compound	symmetry	case	method	wire-grid transmittance at 248 nm [%]
Cd4Se3S	Pmn21, No. 31	gap: HSE06, wavelength: 248, period: 100, width: 30, height: 300	Meep, on r2SCAN+rVV10 with the gap of HSE06	16